First-principles data

## CaZrSiF2 (P3m1)
r2SCAN results
clamped-ion dielectric permittivity ε(∞): 10.32
min ω<sub>opt</sub>(Γ): 122 cm⁻¹
highest Γ-point phonon frequency including LO–TO splitting: 448 cm⁻¹
wavenumber of the lowest infrared-active vibration: 122 cm⁻¹
static birefringence Δn(0): 3.05

## CsFe3(SeO3)2F6 (P-3m1)
HSE06 results
clamped-ion dielectric permittivity ε(∞): 3.00
real part of the refractive index: 1.73
birefringence: 0.225
below-gap reflectance: 0.072
clamped-ion polarisability: 26.3 Å³ per formula unit

## phoenicochroite (lead chromate oxide)
HSE06 results
clamped-ion dielectric permittivity ε(∞): 4.62
real part of the refractive index: 2.15
birefringence: 0.145
below-gap reflectance: 0.133
clamped-ion polarisability: 17.0 Å³ per formula unit
experimental value: refractive index = 2.65 (phoenicochroite, at 589 nm, greatest principal value)

## tetragonal KNbSi<sub>2</sub>O<sub>7</sub> (P4bm)
HSE06 results
clamped-ion dielectric permittivity ε(∞): 2.89
real part of the refractive index: 1.70
birefringence: 0.014
below-gap reflectance: 0.067
clamped-ion polarisability: 14.4 Å³ per formula unit

## rhombohedral Cs<sub>2</sub>LiAl<sub>3</sub>F<sub>12</sub> (R-3m)
r2SCAN results
clamped-ion dielectric permittivity ε(∞): 2.07
lattice contribution to the permittivity ε<sub>latt</sub>: 5.19
real part of the refractive index: 1.44
birefringence: 0.005
below-gap reflectance: 0.033
clamped-ion polarisability: 15.5 Å³ per formula unit

## monoclinic FePO<sub>4</sub>·H<sub>2</sub>O (C2/c)
r2SCAN+U and HSE06 results
clamped-ion dielectric permittivity ε(∞): 3.27
lattice contribution to the permittivity ε<sub>latt</sub>: 6.42
real part of the refractive index: 1.81
birefringence: 0.224
below-gap reflectance: 0.083
clamped-ion polarisability: 9.03 Å³ per formula unit

## cubic Hf<sub>3</sub>GeO<sub>8</sub> (P-43m)
HSE06 results
clamped-ion dielectric permittivity ε(∞): 4.32
real part of the refractive index: 2.08
birefringence: 0.000
below-gap reflectance: 0.123
clamped-ion polarisability: 16.0 Å³ per formula unit

## GaAl2VO6 (R3)
r2SCAN+U and HSE06 results
clamped-ion dielectric permittivity ε(∞): 3.77
lattice contribution to the permittivity ε<sub>latt</sub>: 9.50
real part of the refractive index: 1.94
birefringence: 0.046
below-gap reflectance: 0.103
clamped-ion polarisability: 10.5 Å³ per formula unit